| Compound | Space group | Functional | Remark | Result |
|---|---|---|---|---|
| CaI2·H2O | Imm2 | r2SCAN+rVV10 | - | cell volume (Z = 2) 257.9 Å³ |
| Ru₂SrBa₃O₉ | P6₃/mmc, no. 194 | r²SCAN | - | cell volume (Z = 2) 469.5 Å³ |
| YLaGeN₂O₂ | P3m1, no. 156 | r²SCAN | - | cell volume 118.9 Å³; number of formula units Z 1 |
| Cd₄S₃Se | P3m1, no. 156 | GGA-PBE | - | cell volume 216.0 Å³; number of formula units Z 1 |
| HfZrBa₂O₆ | Fm3̄m, no. 225 | HSE | - | cell volume 582.2 Å³; number of formula units Z 4; volume per atom 14.55 Å³ |
| NaAg3HfS4 | P-43m | vdW-DF3-opt1 | - | cell volume 219.4 Å³; number of atoms in the cell 9; volume per atom 24.38 Å³ |
| Au₂CuGeP₂ | Cmmm, no. 65 | r2SCAN+rVV10 | - | cell volume 211.2 Å³; number of atoms in the cell 12 |
| zinc-blende GaP | - | GFN1-xTB (tight binding) | - | cell volume 180.2 Å³; number of atoms in the cell 8; volume per atom 22.53 Å³ |
| TaNbWMo | P4mm | r²SCAN | - | cell volume 67.05 Å³; number of formula units Z 1 |
| Co₂GeO₄ | I4̄2d, no. 122 | r²SCAN | - | cell volume 338.5 Å³; number of atoms in the cell 28 |
| Sn₄Pd₂Sb | R3̄m, no. 166 | SevenNet-0 (machine-learned potential) | - | cell volume (hexagonal axes) 516.8 Å³; number of formula units Z 3 |
| Ta₅O₈ | P4/m, no. 83 | r2SCAN+rVV10 | - | cell volume (Z = 1) 174.7 Å³ |
| GeBi₂Sb₂S₇ | P3̄m1, no. 164 | rev-vdW-DF2 | - | cell volume 291.4 Å³; number of atoms in the cell 12 |
| Mn₂ScYO₆ | P3̄m1, no. 164 | GGA-PBEsol | - | cell volume (10 atoms) 116.0 Å³ |
| In₄ZnAg | I422, no. 97 | r²SCAN | - | cell volume 265.6 Å³; number of formula units Z 2 |
| CuAg₂SO₃F₄ | P1, no. 1 | r²SCAN | - | cell volume (Z = 1) 151.9 Å³ |
| Li2Ga2Se3Te | R3m | PBE+D3(BJ) | - | cell volume (hexagonal axes) 536.7 Å³; number of atoms in the cell 24 |
| BaRuAsO6 | P312 | MACE-MPA-0 (machine-learned potential) | not the ground state | cell volume 135.0 Å³; number of formula units Z 1; volume per atom 15.00 Å³ |
| stannite-type HgCu₂SiTe₄ | - | MACE-MPA-0 (machine-learned potential) | - | cell volume 465.9 Å³; number of formula units Z 2 |
| VSc₂Te₄ | Cm, no. 8 | r2SCAN+rVV10 | - | cell volume 383.9 Å³; number of atoms in the cell 14; volume per atom 27.42 Å³ |
| HfSc₅C₄ | C2/m, no. 12 | r²SCAN | - | cell volume (20 atoms) 310.8 Å³ |
| Cd₂MnP₂O₈ | P1̄, no. 2 | r2SCAN+U | - | cell volume (Z = 1) 166.9 Å³ |
| Pb2SnTiO6 | I4/m | MACE-MPA-0 (machine-learned potential) | - | cell volume 264.6 Å³; number of atoms in the cell 20; volume per atom 13.23 Å³ |
| Ta5Nb | P2/m | PET-MAD-S 1.6 (machine-learned potential) | - | cell volume (Z = 1) 109.1 Å³ |